compound, space group, method, ratio of the second-greatest to the greatest of the three principal plasma energies, share of sunlight that a flat surface absorbs [%], plasmonic quality −ε1/ε2 at 1064 nm, reflectance at 1064 nm [%], contrast of the reflectance between polarisations at 1064 nm [points]
KLiZnSbP, P4/nmm, DFT-r2SCAN, 1, 50, 1.98, 65, 65